DFT-HSE06 predicts that an interstitial H atom in glassy Sc2O3 (average over sites) (remark: this method failed its lab check; a learned potential made the glass) has an effective correlation energy U for charge state 0 of -2.68 eV.
DFT-HSE06 predicts that Ru on Hf's site in amorphous La2Hf2O7 (mean over sites) (remark: this method failed its lab check; a learned potential made the glass) has an effective correlation energy U for charge state +1 of 1.47 eV, an effective correlation energy U for charge state 0 of 0.75 eV and an effective correlation energy U for charge state -1 of 0.56 eV.